When CdZnTe2 [R3m] (at 300 K) is calculated with r2SCAN+rVV10, the cubic-to-harmonic force ratio in percent at classical thermal displacements is 23, the percent of heat-carrying phonon scattering due to four-phonon processes is 25 and the tunnelling contribution as a percentage of thermal conductivity is 1.

When AuGaO2 [P63/mmc] (at 600 K) is calculated with r2SCAN, the cubic-to-harmonic force ratio in percent at classical thermal displacements is 24, the percent of heat-carrying phonon scattering due to four-phonon processes is 16 and the tunnelling contribution as a percentage of thermal conductivity is 3.

We ran r2SCAN on Cu2Ba2O5 [Pna2_1] (300 K) and found that its cubic-to-harmonic force ratio in percent at classical thermal displacements is 18, its percent of heat-carrying phonon scattering due to four-phonon processes is 7 and its tunnelling contribution as a percentage of thermal conductivity is 14.

We ran r2SCAN+rVV10 on ordered In0.5Al0.5Sb [I-42d] (300 K) and found that its cubic-to-harmonic force ratio in percent at classical thermal displacements is 18, its percent of heat-carrying phonon scattering due to four-phonon processes is 15 and its tunnelling contribution as a percentage of thermal conductivity is 1.

When Y4Na5Si4O16F [I-4] (300 K) is calculated with r2SCAN, the cubic-to-harmonic force ratio in percent at classical thermal displacements is 14 and the tunnelling contribution as a percentage of thermal conductivity is 38.

When LiLa2RuO6 [P21/c] (at 300 K) is calculated with r2SCAN, the cubic-to-harmonic force ratio in percent at classical thermal displacements is 16, the percent of heat-carrying phonon scattering due to four-phonon processes is 5 and the tunnelling contribution as a percentage of thermal conductivity is 11.

When NaK2BP2 [C2/m] (300 K) is calculated with r2SCAN+rVV10, the cubic-to-harmonic force ratio in percent at classical thermal displacements is 22.

We ran r2SCAN on In4MnAgS8 [R3m] (300 K) and found that its cubic-to-harmonic force ratio in percent at classical thermal displacements is 21, its percent of heat-carrying phonon scattering due to four-phonon processes is 11 and its tunnelling contribution as a percentage of thermal conductivity is 11.

We ran r2SCAN on B8O [Pm] (300 K) and found that its cubic-to-harmonic force ratio in percent at classical thermal displacements is 11, its percent of heat-carrying phonon scattering due to four-phonon processes is 1 and its tunnelling contribution as a percentage of thermal conductivity is 0.00.

We ran r2SCAN on Al4Sr3O9 [P-1] (300 K) and found that its cubic-to-harmonic force ratio in percent at classical thermal displacements is 15, its percent of heat-carrying phonon scattering due to four-phonon processes is 11 and its tunnelling contribution as a percentage of thermal conductivity is 14.

We ran r2SCAN on Nb3B2 [P4/mbm] (300 K) and found that its cubic-to-harmonic force ratio in percent at classical thermal displacements is 9, its percent of heat-carrying phonon scattering due to four-phonon processes is 7 and its tunnelling contribution as a percentage of thermal conductivity is 0.00.

When InFeBa2O5 [Cmc2_1] (300 K) is calculated with r2SCAN+U, the cubic-to-harmonic force ratio in percent at classical thermal displacements is 19, the percent of heat-carrying phonon scattering due to four-phonon processes is 10 and the tunnelling contribution as a percentage of thermal conductivity is 13.

We ran r2SCAN+U on V2MgO5 [Cmcm] (600 K) and found that its cubic-to-harmonic force ratio in percent at classical thermal displacements is 21, its percent of heat-carrying phonon scattering due to four-phonon processes is 28 and its tunnelling contribution as a percentage of thermal conductivity is 20.

We ran r2SCAN on PrP5 [P2_1/m] (300 K) and found that its cubic-to-harmonic force ratio in percent at classical thermal displacements is 17, its percent of heat-carrying phonon scattering due to four-phonon processes is 4 and its tunnelling contribution as a percentage of thermal conductivity is 2.

When ZrSr4N4 [P-1] (600 K) is calculated with r2SCAN, the cubic-to-harmonic force ratio in percent at classical thermal displacements is 22, the percent of heat-carrying phonon scattering due to four-phonon processes is 15 and the tunnelling contribution as a percentage of thermal conductivity is 31.

When Ti2PbO6 [C2/m] (300 K) is calculated with r2SCAN, the cubic-to-harmonic force ratio in percent at classical thermal displacements is 15, the percent of heat-carrying phonon scattering due to four-phonon processes is 6 and the tunnelling contribution as a percentage of thermal conductivity is 9.